Calculated properties

Within r2SCAN+rVV10, triclinic C8H12FNO4S in #2 is found to have an average C Bader charge of 0.25 e, an average H Bader charge of 0.17 e, an average O Bader charge of -1.30 e, an average N Bader charge of -1.29 e, an average S Bader charge of 3.20 e and an average F Bader charge of -0.72 e. Within r2SCAN+U, Ni3Cr2Sb(PO4)6 in R3 is found to have a K0 of 140 GPa. monoclinic Fe2K2O5Rb4 in #12 was studied in r2SCAN+U, where its density of states effective mass for electrons equals 0.56 m_e, its 300 K effective density of conduction-band states NC equals 1e+19 per cm³, its ΔE to next CB (same spin) equals 0.95 eV, its hole effective mass mh* equals 45 m_e, its hole density-of-states effective mass equals 17 m_e and its Nv at 300 K equals 1.7e+21 per cm³. orthorhombic BiGa2O8Ta in #65 was studied in SevenNet-l3i5 (machine-learned potential), where its K0 equals 168 GPa. monoclinic Cs3Cu2P2Rb in #6 ((100) biaxial strain, ε∥ = -3.6%, ε⊥ = 0) was studied in HSE06, where its calculated Eg (direct) equals 1.691 eV. MgSc2S4 in Fd-3m (temperature: 300) was studied in HSE06, where its HSE06 BTE lattice thermal conductivity κL in the best-conducting direction at 300 K equals 10.74 W/(m·K), its HSE06-BTE average κ_lat at 300 K with no isotope scattering equals 10.83 W/(m·K), its Γ_4ph/Γ_total of heat-carrying modes (300 K, BTE, HSE06) equals 6.0 %, its phonon mean free path at 50% cumulative lattice thermal conductivity at 300 K (BTE, HSE06) equals 119.3 nm, its BTE-calculated a-axis lattice thermal conductivity κL at T = 300 K at the HSE06 level equals 10.74 W/(m·K) and its lattice thermal conductivity along the b axis at 300 K from the Boltzmann transport equation with HSE06 equals 10.74 W/(m·K). Within vdW-DF3-opt2, tetragonal C4TaZr4 in #87 is found to have a density of states within about 0.2 eV of the Fermi energy of 0.475 states/eV per atom. tetragonal Al4CoMn3 in #123 was studied in r2SCAN, where its E_f equals -0.37 eV atom⁻¹.